First-principles data

| compound | space group | functional | 11 component of the elastic stiffness tensor in Voigt notation [GPa] | 12 component of the elastic stiffness tensor in Voigt notation [GPa] | 13 component of the elastic stiffness tensor in Voigt notation [GPa] | 22 component of the elastic stiffness tensor in Voigt notation [GPa] | 23 component of the elastic stiffness tensor in Voigt notation [GPa] | 33 component of the elastic stiffness tensor in Voigt notation [GPa] |
|---|---|---|---|---|---|---|---|---|
| Sc3HfBi4 | Cmmm | r2SCAN+rVV10 | 123 | 23.7 | 69.8 | 170 | 23.5 | 123 |